DFT results

## La2Ni4InGe3 (P-4m2)
r²SCAN results
optical absorption per unit volume of a small spherical particle in water between 400 and 700 nm: 21 μm²/μm³
optical absorption per unit volume of a small spherical particle in water between 700 and 1350 nm: 7.5 μm²/μm³